First-principles data

| compound | symmetry | case | functional | electronic density of states near the Fermi level (within about 0.2 eV) [states/eV per atom] |
|---|---|---|---|---|
| ZnRu4La2Si3 | P-4m2 | - | r²SCAN | 0.421 |
| NiSr2I | P21/m | constrained to the Sr2PtI lattice | HSE | 0.342 |